Tm2CuNiO6 (R3) by PBEsol, harmonic, at constant volume → harmonic C_v(298 K) from PBEsol 198 J/(mol K)
Sm2Au2Cd (P4/mbm) by PBEsol, harmonic, at constant volume → harmonic C_v(298 K) from PBEsol 123.0 J/(mol K)